Calculated properties

r2SCAN+rVV10 predicts that tetragonal Bi5Sr8Se in I-4, no. 82 has a calculated bandgap of 0.0 eV.

G0W0 with spin-orbit coupling gives Al2SeO6 in P42/mnm a calculated bandgap of 4.5 eV.

HSE06 predicts that GaAsS4 in I-4 (on the lattice of AlAsS4) has a calculated bandgap of 2.9 eV.

LDA predicts that orthorhombic TiWSi2 in Pmn21, no. 31 has a calculated bandgap of 0.0 eV.

HSE06 gives rhombohedral ordered Mg0.2Cd0.8Te in R3m, no. 160 a calculated bandgap of 1.8 eV.

HSE06 gives triclinic GeSiTe3 in P-1, no. 2 a calculated bandgap of 1.6 eV.

r2SCAN gives Hf2Pd2GaSb in I-42d a calculated bandgap of 0.5 eV.

HSE06 predicts that orthorhombic Bi2O3 in Iba2, no. 45 has a calculated bandgap of 3.0 eV. When Bi2O3 (α, monoclinic, P21/c) is measured, the band gap is 2.85 eV.